Simulation summary

Mobile electrons in β-Sr2GeN2 was studied in r2SCAN with spin–orbit coupling (remark: The undoped crystal's own electrons and holes change the coefficient by 10 μV/K or more up to 10²⁰ per cm³ at 300 K, up to 10²⁰ at 600 K and up to 10²⁰ at 900 K, and the second set's often at heavier doping and lower temperature too. Those values hang on the overlap, and on giving electrons and holes the same relaxation time. r2SCAN can close a real gap. HSE06 gives these bands a gap of 0.01 eV), where its highest power factor over relaxation time (300 K) equals 9.9 ×10¹⁰ W/(m K² s), its highest power factor over relaxation time (600 K) equals 13 ×10¹⁰ W/(m K² s) and its highest power factor over relaxation time (900 K) equals 19 ×10¹⁰ W/(m K² s). CeAg3Sb2 (space group P-3m1) was studied in mTASK, where its largest spin moment on one atom equals 0.995 μB. Ti4Ni15Pd (space group P4/mmm) was studied in r2SCAN, where its formation energy equals -0.34 eV per atom. Within r2SCAN, ScHfN2 (space group P6_3/mmc) is found to have a nearest neighbours (Hf–N) of 2.22 Å and a nearest neighbours (Sc–N) of 2.30 Å.